First-principles data

Sr$_2$RhTaO$_6$ (space group I4/m), holes / HSE06+SOC / S (900 K, doping 1e+18 cm⁻³) 851 uV/K / S (900 K, doping 1e+19 cm⁻³) 652 uV/K / S (900 K, doping 1e+20 cm⁻³) 454 uV/K / S (900 K, doping 1e+21 cm⁻³) 258 uV/K
SrMgCr$_2$O$_8$ (space group P-3m1), electrons in the conduction band / r²SCAN+SOC (remark: The electrons are so heavy that they may hop rather than move in bands, which the calculation assumes) / S (900 K, doping 1e+18 cm⁻³) -867 uV/K / S (900 K, doping 1e+19 cm⁻³) -669 uV/K / S (900 K, doping 1e+20 cm⁻³) -470 uV/K / S (900 K, doping 1e+21 cm⁻³) -271 uV/K
Ca3Ge2As4 (space group P21/c), holes / DFT-HSE06 / S (900 K, doping 1e+18 cm⁻³) 576 uV/K / S (900 K, doping 1e+19 cm⁻³) 385 uV/K / S (900 K, doping 1e+20 cm⁻³) 204 uV/K / S (900 K, doping 1e+21 cm⁻³) 93 uV/K
Ag$_2$GeTeS$_2$ (space group Imm2), electrons in the conduction band / HSE06+SOC / S (900 K, doping 1e+18 cm⁻³) -566 uV/K / S (900 K, doping 1e+19 cm⁻³) -383 uV/K / S (900 K, doping 1e+20 cm⁻³) -219 uV/K / S (900 K, doping 1e+21 cm⁻³) -70 uV/K
α-Zr$_2$N$_2$S, holes / r²SCAN+SOC (remark: The undoped crystal's own electrons and holes change the coefficient by 10 μV/K or more up to 10¹⁸ per cm³ at 900 K, and the second set's often at heavier doping and lower temperature too. Those values hang on the gap, and on giving electrons and holes the same relaxation time. r2SCAN usually makes a gap too narrow. HSE06 gives these bands a gap of 1.42 eV) / S (900 K, doping 1e+18 cm⁻³) 482 uV/K / S (900 K, doping 1e+19 cm⁻³) 369 uV/K / S (900 K, doping 1e+20 cm⁻³) 191 uV/K / S (900 K, doping 1e+21 cm⁻³) 81 uV/K
BiScO$_4$ (space group Cmmm), electrons in the conduction band / r²SCAN+SOC (remark: The undoped crystal's own electrons and holes change the coefficient by 10 μV/K or more up to 10¹⁸ per cm³ at 900 K, and the second set's often at heavier doping and lower temperature too. Those values hang on the gap, and on giving electrons and holes the same relaxation time. r2SCAN usually makes a gap too narrow. HSE06 gives these bands a gap of 1.80 eV) / S (900 K, doping 1e+18 cm⁻³) -424 uV/K / S (900 K, doping 1e+19 cm⁻³) -286 uV/K / S (900 K, doping 1e+20 cm⁻³) -126 uV/K
HgSnS (space group P21/m), holes / r²SCAN+SOC (remark: The undoped crystal's own electrons and holes change the coefficient by 10 μV/K or more up to 10²⁰ per cm³ at 300 K, up to 10²⁰ at 600 K and up to 10²⁰ at 900 K, and the second set's often at heavier doping and lower temperature too. Those values hang on the overlap, and on giving electrons and holes the same relaxation time. r2SCAN can close a real gap. HSE06 gives these bands no gap) / S (900 K, doping 1e+18 cm⁻³) 28 uV/K / S (900 K, doping 1e+19 cm⁻³) 32 uV/K / S (900 K, doping 1e+20 cm⁻³) 62 uV/K / S (900 K, doping 1e+21 cm⁻³) 54 uV/K
half-Heusler ThPtSn, holes / HSE06+SOC / S (900 K, doping 1e+18 cm⁻³) 383 uV/K / S (900 K, doping 1e+19 cm⁻³) 511 uV/K / S (900 K, doping 1e+20 cm⁻³) 323 uV/K / S (900 K, doping 1e+21 cm⁻³) 142 uV/K
Li$_2$Si (space group R-3m), electrons in the conduction band / r²SCAN+SOC (remark: The undoped crystal's own electrons and holes change the coefficient by 10 μV/K or more up to 10²¹ per cm³ at 300 K, up to 10²¹ at 600 K and up to 10²¹ at 900 K, and the second set's often at heavier doping and lower temperature too. Those values hang on the overlap, and on giving electrons and holes the same relaxation time. r2SCAN can close a real gap. HSE06 gives these bands no gap) / S (900 K, doping 1e+18 cm⁻³) -8 uV/K / S (900 K, doping 1e+19 cm⁻³) -8 uV/K / S (900 K, doping 1e+20 cm⁻³) -8 uV/K / S (900 K, doping 1e+21 cm⁻³) -6 uV/K
LiHSO$_4$ (space group P2$_1$/c), holes / HSE06+SOC (remark: The holes are so heavy that they may hop rather than move in bands, which the calculation assumes) / S (900 K, doping 1e+18 cm⁻³) 895 uV/K / S (900 K, doping 1e+19 cm⁻³) 697 uV/K / S (900 K, doping 1e+20 cm⁻³) 499 uV/K / S (900 K, doping 1e+21 cm⁻³) 300 uV/K
Sr$_3$CaS$_4$ (space group Cmmm), electrons in the conduction band / r²SCAN+SOC / S (900 K, doping 1e+18 cm⁻³) -643 uV/K / S (900 K, doping 1e+19 cm⁻³) -445 uV/K / S (900 K, doping 1e+20 cm⁻³) -252 uV/K / S (900 K, doping 1e+21 cm⁻³) -95 uV/K
HfVO$_4$F (space group C2/m), holes / r²SCAN+SOC (remark: The holes are so heavy that they may hop rather than move in bands, which the calculation assumes) / S (900 K, doping 1e+18 cm⁻³) 816 uV/K / S (900 K, doping 1e+19 cm⁻³) 618 uV/K / S (900 K, doping 1e+20 cm⁻³) 419 uV/K / S (900 K, doping 1e+21 cm⁻³) 216 uV/K
InAl$_2$Sb$_3$ (space group Cc), holes / HSE06+SOC / S (900 K, doping 1e+18 cm⁻³) 579 uV/K / S (900 K, doping 1e+19 cm⁻³) 383 uV/K / S (900 K, doping 1e+20 cm⁻³) 198 uV/K / S (900 K, doping 1e+21 cm⁻³) 77 uV/K
Li$_4$GeO$_4$ (space group Cmcm), electrons in the conduction band / HSE06+SOC / S (900 K, doping 1e+18 cm⁻³) -565 uV/K / S (900 K, doping 1e+19 cm⁻³) -368 uV/K / S (900 K, doping 1e+20 cm⁻³) -182 uV/K
La6MgSn2S14 (space group P3), electrons / r²SCAN+SOC / S (900 K, doping 1e+18 cm⁻³) -757 uV/K / S (900 K, doping 1e+19 cm⁻³) -558 uV/K / S (900 K, doping 1e+20 cm⁻³) -360 uV/K / S (900 K, doping 1e+21 cm⁻³) -164 uV/K
K2GeF6 (space group P-3m1), electrons / r²SCAN+SOC / S (900 K, doping 1e+18 cm⁻³) -583 uV/K / S (900 K, doping 1e+19 cm⁻³) -386 uV/K / S (900 K, doping 1e+20 cm⁻³) -197 uV/K / S (900 K, doping 1e+21 cm⁻³) -61 uV/K